When AsCaMgSbSr (space group #36) is calculated with r²SCAN+rVV10, the root-mean-square displacement of arsenic atoms along a at 298 K is 0.084 angstrom, the rms displacement of As along the b axis at 298 K is 0.100 angstrom and the rms vibrational amplitude of arsenic in the c direction at 298 K is 0.125 angstrom.

We ran r2SCAN meta-GGA on La₂S₅Zr (space group #62) and found that its root-mean-square displacement of sulfur atoms along a at 298 K is 0.095 angstrom, its rms displacement of S along the b axis at 298 K is 0.083 angstrom and its rms vibrational amplitude of sulfur in the c direction at 298 K is 0.086 angstrom.

We ran r²SCAN+U on FeSn(PO4)2 (space group P21/m) and found that its root-mean-square displacement of phosphorus atoms along a at 298 K is 0.074 angstrom, its rms displacement of P along the b axis at 298 K is 0.072 angstrom, its rms vibrational amplitude of phosphorus in the c direction at 298 K is 0.066 angstrom, its root-mean-square displacement of oxygen atoms along a at 298 K is 0.088 angstrom, its rms displacement of O along the b axis at 298 K is 0.094 angstrom and its rms vibrational amplitude of oxygen in the c direction at 298 K is 0.088 angstrom.

We ran r²SCAN+rVV10 on AuBaNSr (space group #63) and found that its root-mean-square displacement of barium atoms along a at 298 K is 0.103 angstrom, its rms displacement of Ba along the b axis at 298 K is 0.108 angstrom, its rms vibrational amplitude of barium in the c direction at 298 K is 0.122 angstrom, its root-mean-square displacement of strontium atoms along a at 298 K is 0.097 angstrom, its rms displacement of Sr along the b axis at 298 K is 0.107 angstrom and its rms vibrational amplitude of strontium in the c direction at 298 K is 0.092 angstrom.

We ran r²SCAN+rVV10 on In₇S₁₀ (space group #155) and found that its rms vibrational amplitude of indium in the c direction at 298 K is 0.119 angstrom, its u_rms of In perpendicular to c at 298 K is 0.132 angstrom, its rms vibrational amplitude of sulfur in the c direction at 298 K is 0.141 angstrom and its u_rms of S perpendicular to c at 298 K is 0.134 angstrom.

We ran r²SCAN+rVV10 on C₄H₆CdO₂S₄ (space group #15) and found that its root-mean-square displacement of carbon atoms along a at 298 K is 0.138 angstrom, its rms displacement of C along the b axis at 298 K is 0.160 angstrom, its rms vibrational amplitude of carbon in the c direction at 298 K is 0.142 angstrom, its root-mean-square displacement of oxygen atoms along a at 298 K is 0.134 angstrom, its rms displacement of O along the b axis at 298 K is 0.170 angstrom and its rms vibrational amplitude of oxygen in the c direction at 298 K is 0.146 angstrom.

We ran r²SCAN+rVV10 on LaScSe₆Y₂ (space group #146) and found that its rms vibrational amplitude of lanthanum in the c direction at 298 K is 0.119 angstrom, its u_rms of La perpendicular to c at 298 K is 0.111 angstrom, its rms vibrational amplitude of yttrium in the c direction at 298 K is 0.107 angstrom, its u_rms of Y perpendicular to c at 298 K is 0.101 angstrom, its rms vibrational amplitude of scandium in the c direction at 298 K is 0.107 angstrom and its u_rms of Sc perpendicular to c at 298 K is 0.103 angstrom.

When Ca₃GaN₃ (space group #63) is calculated with r2SCAN meta-GGA, the root-mean-square displacement of nitrogen atoms along a at 298 K is 0.085 angstrom, the rms displacement of N along the b axis at 298 K is 0.087 angstrom and the rms vibrational amplitude of nitrogen in the c direction at 298 K is 0.090 angstrom.